Calculated properties

Within r²SCAN, schafarzikite-type MgO$_{4}$Sb$_{2}$ is found to have a lattice thermal conductivity along a at 300 K by the Boltzmann equation in r2SCAN of 3.63 W/(m K), a lattice thermal conductivity along b at 300 K by the Boltzmann equation in r2SCAN of 3.63 W/(m K), a lattice thermal conductivity along c at 300 K by the Boltzmann equation in r2SCAN of 6.28 W/(m K), a free path beyond which half of the heat is carried at 300 K by the Boltzmann equation in r2SCAN of 28.1 nm, a mean lattice thermal conductivity with one isotope of each element at 300 K by the Boltzmann equation in r2SCAN of 4.58 W/(m K) and a share of the heat-carrying phonons' scattering that is by four-phonon collisions at 300 K by the Boltzmann equation in r2SCAN of 16.0 %.

RuAs$_{2}$ (101) with a TiN (100) overlayer was studied in r2SCAN+rVV10 with HSE06 band edges (remark: this method failed a lab check: a barrier's change between two metals on one substrate), where its electron barrier equals 0.113 eV and its hole barrier equals 0.885 eV.

Within r2SCAN shifted to the HSE06 gap with spin–orbit coupling, Bi$_{3}$Se$_{6}$Y (P2$_{1}$/m) is found to have a refractive index at 589 nm (along b) of 3.97, a refractive index at 589 nm (at 53° from c) of 4.25 and a refractive index at 589 nm (at 36° from a) of 4.78.

A K substitutional on Ba in walstromite (BaCa$_{2}$O$_{9}$Si$_{3}$) (in the growth that favours it most) was studied in r2SCAN with HSE06 band edges (remark: further charges may be stable), where its formation energy with Fermi level at valence band top (charge +1) equals 1.18 eV, its formation energy with Fermi level at valence band top (charge 0) equals 0.83 eV and its formation energy with Fermi level at valence band top (charge -1) equals 2.50 eV.

Within rev-vdW-DF2, a sheet of InGaS2 (Cm) (2 layers) is found to have a cleavage energy of 0.42 J/m².

Within HSE06+BSE, SeAs2O6F2 (P-3) is found to have a binding energy of the lowest direct exciton of 0.624 eV, an energy of the lowest bright exciton of 3.288 eV and a refractive index at 589 nm with excitons of 2.170.

BiRhY$_{4}$ (P2$_{1}$/m) was studied in r²SCAN, where its elastic constant (C11) equals 86.7 GPa, its elastic constant (C12) equals 30.7 GPa, its elastic constant (C13) equals 40.4 GPa, its elastic constant (C22) equals 80.7 GPa, its elastic constant (C23) equals 39.2 GPa and its elastic constant (C33) equals 109 GPa.

Within r²SCAN, the 99Ru Mössbauer spectrum of LuRu$_{2}$ (P6$_{3}$/mmc) is found to have a mean isomer shift against Ru metal of 0.15 mm/s.

the Ta (100)/h-BN monolayer junction was studied in r2SCAN+rVV10 with HSE06 band edges, where its electron barrier equals 1.667 eV and its hole barrier equals 3.954 eV.

Within r²SCAN, La2Pd5Sn2 (P4/mmm) is found to have an electrons per atom (filled shells, Sn 5s) of 1.3, a band centre from the Fermi level (filled shells, Sn 5s) of -8.08 eV, an electrons per atom (filled shells, Sn 5p) of 2.9 and a band centre from the Fermi level (filled shells, Sn 5p) of -2.92 eV.

SrTe$_{2}$Y (P4/mmm) was studied in r2SCAN+rVV10, where its states at Fermi level with spin-orbit coupling equals 0.36 per eV per atom.

B$_{6}$Na (Pm$\bar{3}$m) was studied in r2SCAN, with independent particles, where its film's extinction coefficient k at 365 nm equals 0.07 and its film's refractive index n at 365 nm equals 2.25.